LaSn₂ (Cmmm) by r2SCAN meta-GGA → superconducting energy gap 0.13 meV, London penetration depth λL 59 nm, coherence length 680 nm, γ (with electron-phonon mass enhancement) 5.2 mJ/(K² mol of formula units), spin-summed Fermi-level DOS 0.48 per eV per atom, unscreened plasma energy ħω_pl 4.2 eV
FeCo₅Zn₂ (I4/mmm), (100) face, film 3.9 angstroms in thickness by DFT (PBEsol) → electron work function 4.60 eV